{"compound": "Na5Dy4Si4O16F", "space_group": "I-4, No. 82", "method": "r2SCAN meta-GGA", "remark": "signs depend on the cell's orientation", "ions' part of the Pockels coefficient (r63) [pm/V]": 0.23, "ions' part of the Pockels coefficient (r41) [pm/V]": 0.21, "ions' part of the Pockels coefficient (r13) [pm/V]": -0.26, "ions' part of the Pockels coefficient (r51) [pm/V]": -0.03}
{"compound": "half-Heusler TiCoAs", "space_group": "F-43m", "method": "r2SCAN meta-GGA", "remark": "signs depend on the cell's orientation", "ions' part of the Pockels coefficient (r41) [pm/V]": -1.03}
{"compound": "BaGeTeO6", "space_group": "P312, No. 149", "method": "r2SCAN meta-GGA", "remark": "signs depend on the cell's orientation", "ions' part of the Pockels coefficient (r22) [pm/V]": 0.35, "ions' part of the Pockels coefficient (r41) [pm/V]": 0.20}
{"compound": "ZnGeTeO6", "space_group": "P312, No. 149", "method": "r2SCAN meta-GGA", "remark": "signs depend on the cell's orientation", "ions' part of the Pockels coefficient (r22) [pm/V]": 0.28, "ions' part of the Pockels coefficient (r41) [pm/V]": 0.21}
{"compound": "CaAu2SnSe4", "space_group": "I222", "method": "r²SCAN and r²SCAN+rVV10", "remark": "signs depend on the cell's orientation", "ions' part of the Pockels coefficient (r52) [pm/V]": -0.29, "ions' part of the Pockels coefficient (r63) [pm/V]": 1.93, "ions' part of the Pockels coefficient (r41) [pm/V]": 1.40}
{"compound": "ZnIn2Te2Se2", "space_group": "P1", "method": "r²SCAN and r²SCAN+rVV10", "remark": "signs depend on the cell's orientation", "ions' part of the Pockels coefficient (r63) [pm/V]": -0.87, "ions' part of the Pockels coefficient (r52) [pm/V]": -0.32, "ions' part of the Pockels coefficient (r41) [pm/V]": -0.34, "ions' part of the Pockels coefficient (r43) [pm/V]": -0.42, "ions' part of the Pockels coefficient (r32) [pm/V]": -0.26, "ions' part of the Pockels coefficient (r42) [pm/V]": 0.42}
{"compound": "Sr2LaTaN4", "space_group": "Pmn21, No. 31", "method": "r2SCAN meta-GGA", "remark": "signs depend on the cell's orientation", "ions' part of the Pockels coefficient (r33) [pm/V]": 4.87, "ions' part of the Pockels coefficient (r23) [pm/V]": -2.02, "ions' part of the Pockels coefficient (r13) [pm/V]": -2.30, "ions' part of the Pockels coefficient (r42) [pm/V]": -0.59, "ions' part of the Pockels coefficient (r51) [pm/V]": -0.57}